Calculated properties

| formula | functional | remark | cross-plane DC dielectric constant of the film |
|---|---|---|---|
| CaZrO₃(010) (Pnma)/CoSi₂(110) (Fm-3m) junction | r2SCAN+rVV10 | it rests on a soft mode; this method missed its lab check | 47.3 |
| ZrSiO₄(110) (I4₁/amd)/MoN(11-20) (P6₃mc) junction | r2SCAN+rVV10 | this method missed its lab check | 12.4 |